Simulation summary

A neutral vacancy on the bismuth sublattice (V_Bi) in a sheet of Bi2F8Ni (33 atoms per supercell) was studied in r2SCAN, where its height between the outermost atoms equals 3.414 Å, its mean outward shift of the defect site's first shell of neighbours equals 0.171 Å and its largest shift of a host atom equals 0.802 Å.